Simulation summary

Formula & Space group & Method & Remark & Relative energy vs. Amm2 ordering [meV per atom] \\
\hline
FeCoB$_{2}$ & P1 & r²SCAN & doubtful: it includes the strain energy of another functional's geometry & 14.57 \\
ordered Ge$_{0.25}$Sn$_{0.75}$Te$_{0.25}$Se$_{0.75}$ & Immm & GGA-PBEsol & doubtful: the cells may differ in a second way, such as a distortion that only some of them made, so their differences needn't come from the stated change & 1.080 \\